DFT results

At the DFT (r2SCAN) level, the (010) face of Zr8Co2IrCu (C222, No. 21) (terminated by a half-occupied layer of Zr over 2 Zr) shows a Δz of surface Zr (positive away from the slab center) of -0.34 Å.
According to DFT (r2SCAN), ZrRh (Pnma, No. 62) has a ΔEf of -0.9 eV per atom.
At the DFT (r2SCAN) level, TiNi2P2 (P-3m1) shows a real dielectric function ε1(633 nm) of 2.2 and an imaginary permittivity ε″ at 633 nm of 20.
At the DFT (r2SCAN) level, La8Si5As (I-4, No. 82) shows a net magnetization of 0.0 Bohr magnetons per atom.
According to r2SCAN shifted to the HSE06 gap, GdLuV2O8 (I-4m2) has a static index of refraction (electronic only) of 2.06, a high-frequency relative permittivity of 4.26, a refractive index at 589 nm of 2.12, a long-wavelength birefringence of 0.160, a Δn at 589 nm of 0.174 and an Abbe number of 28.
According to r2SCAN+rVV10, Sc2TeS2 (Immm, No. 71) has a κL along a at room temperature (BTE, r2SCAN) of 6.78 W/m·K, a κ_lat,b (300 K, BTE, r2SCAN) of 7.97 W/m·K, a lattice thermal conductivity κL in the c direction at room temperature from the phonon BTE with the r2SCAN functional of 5.02 W/m·K, a mean free path above which phonons carry half of the heat at room temperature (Boltzmann transport, r²SCAN) of 24.3 nm, a directionally averaged lattice thermal conductivity κl at room temperature for a monoisotopic composition (Peierls–Boltzmann equation, r2SCAN) of 6.67 W/m·K and a 4-phonon to total scattering rate ratio for heat-carrying modes (phonon BTE, r2SCAN, 300 K) of 17.9 %.
At the DFT (r2SCAN) level, KBrF2 (R-3m, No. 166) shows a hole eff. mass (ab plane) of 3.7 m₀ and a mh* along c of 7.1 m₀.
According to DFT (r2SCAN), Hf2Ta2Pd (I4/mmm, No. 139) has a CIE 1976 lightness of 80, an a* (CIELAB colour) of -1, a CIELAB yellow-blue coordinate b* of 1 and a CIE 1976 a,b chroma of 2.
According to DFT (r2SCAN), LaAu9Bi2 (R-3m) has a NN Au–Au separation of 2.79 Å, a minimum lanthanum–gold bond distance d_min of 3.24 Å and a minimum gold–bismuth bond distance d_min of 3.30 Å.
At the BLYP level, Sc6In2ON (P4/mmm, No. 123) (remark: without LO-TO splitting) shows a highest phonon wavenumber at q = 0 (without LO–TO splitting) of 452 cm⁻¹.
According to r2SCAN+rVV10 shifted to the HSE06 gap, Hg3TeS2F6 (P-3m1, No. 164) has a static index of refraction (electronic only) of 2.10, a high-frequency relative permittivity of 4.40, a refractive index at 589 nm of 2.27, a long-wavelength birefringence of 0.353, a Δn at 589 nm of 0.481 and an E_onset (direct absorption, α = 1/μm) of 2.69 eV.
According to DFT (r2SCAN), strontium cerate (SrCeO3) (Pnma, No. 62) has a per-axis rms displacement of Sr atoms from equilibrium at 0 K of 0.043 Å, a per-axis rms displacement of Ce atoms from equilibrium at 0 K of 0.031 Å and a per-axis rms displacement of O atoms from equilibrium at 0 K of 0.065 Å.
At the DFT (r2SCAN) level, AgGeF6 (P-1, No. 2) shows an n-type DOS effective mass of 27 m₀, a conduction-band effective DOS at room temperature of 3.6e+21 per cm³, a CB1–CB2 separation within the CBM spin channel of 3.65 eV, a hole eff. mass of 28 m₀, a valence-band density-of-states effective mass of 16 m₀ and an effective density of states for holes at room temperature of 1.5e+21 per cm³.
According to r2SCAN+rVV10, C17H17BrO5 (P21, No. 4) has a minimum hydrogen–oxygen bond distance d_min of 0.98 Å, a minimum carbon–hydrogen bond distance d_min of 1.08 Å, a minimum carbon–oxygen bond distance d_min of 1.21 Å, a NN C–C separation of 1.36 Å and a minimum carbon–bromine bond distance d_min of 1.90 Å.
At the DFT (r2SCAN) level, InSn2S4 (Cmmm, No. 65) shows an absorption cross section per unit volume of a small sphere in water from 400 to 700 nm of 11 μm²/μm³ and an absorption cross section per unit volume of a small sphere in water from 700 to 1350 nm of 9.6 μm²/μm³.
According to r2SCAN+rVV10, the (011) face of La3SnN2 (Pmmn, No. 59) (terminated by Sn over La2N) has a surface energy of 1.0 J/m2.
According to DFT (r2SCAN), cobalt mercury thiocyanate (HgCo(SCN)4) (I-4, No. 82) has a magnitude of CQ(S) of 32.5 MHz and a S NQR frequency ν_NQR (highest line) of 17.6 MHz.
According to DFT (r2SCAN), a neutral O interstitial in In2Ga3Al3Sb8 (P1) (32-atom cell, from the pure elements) has a defect formation energy of -2.3 eV.
At the DFT (r2SCAN) level, Mo2IrPt (Pmm2, No. 25) shows a mean atomic volume of 15 Å³ per atom.
At the DFT (r2SCAN) level, Pd3Cu2As (Cmmm, No. 65) shows a theoretical bandgap energy of 0.0 eV.
According to r2SCAN with hybrid band edges, a-ZrO1.71N0.19 on a 4H-SiC substrate (remark: a learned potential made the glass; this method failed a lab check: barrier for electrons) has a conduction-band offset ΔEc (ZrO1.71N0.19 relative to 4H-SiC) of 0.014 eV.
At the DFT (r2SCAN) level, VCrFe6 (Pm-3, No. 200) shows an EFG Vzz (V) of 0.00 ×10²¹ V/m², an EFG Vzz (Cr) of 0.00 ×10²¹ V/m², an EFG Vzz (Fe) of -4.19 ×10²¹ V/m² and a η of the EFG at Fe of 0.35.
According to r2SCAN+rVV10, YScAsTe (R3m, No. 160) has an EFG Vzz (As) of 0.69 ×10²¹ V/m², a η of the EFG at As of 0.00, a magnitude of CQ(As) of 5.17 MHz, an As NQR frequency ν_NQR (highest line) of 2.59 MHz, an EFG Vzz (Te) of 3.48 ×10²¹ V/m² and a η of the EFG at Te of 0.00.
At the DFT (r2SCAN) level, Zr3Cu2Zn (Cmmm, No. 65) shows a net magnetization of 0.3 Bohr magnetons per atom.
According to DFT (r2SCAN), Ti2VAg (P42/mmc, No. 131) has a near-Fermi-level density of states (DOS, window half-width ≈ 0.2 eV) of 0.884 states/eV per atom.
At the DFT (r2SCAN) level, CaIn (Pm-3m) shows a ρ(300 K) of 21 μΩ cm.
At the DFT (r2SCAN) level, Rh6CuIn5 (Cmmm, No. 65) shows a real dielectric function ε1(633 nm) of -0.57 and an imaginary permittivity ε″ at 633 nm of 21.
At the DFT (r2SCAN) level, HfFeIrIn (F-43m) (+1.2% biaxial strain in the (110) plane) shows a near-Fermi-level density of states (DOS, window half-width ≈ 0.2 eV) of 0.177 states/eV per atom, an avg. Fermi velocity vF of 2.037 10⁵ m/s, a ΔE vs. the undeformed cell of 5.378 meV/atom and a mean biaxial stress (tension positive) of 4.367 GPa.
At the r2SCAN+U+rVV10 level, RbCrCl3 (C2/c, No. 15) shows a Bader volume averaged over Rb sites of 28.1 Å3, a Bader volume averaged over Cr sites of 11.3 Å3 and a Bader volume averaged over Cl sites of 30.1 Å3.
At the DFT (r2SCAN) level, FrAsO2 (Pbcm) shows a mean atomic volume of 24 Å³ per atom.
According to DFT (r2SCAN), HfNb2MoAs4 (Pmm2, No. 25) (constrained to the TaNb2MoAs4 lattice) has a theoretical bandgap energy of 0.0 eV.
At the DFT (r2SCAN) level, Y2CoRu (Fm-3m, No. 225) shows a maximum local spin magnetic moment μ_spin within a sphere of 1.57 Bohr magnetons.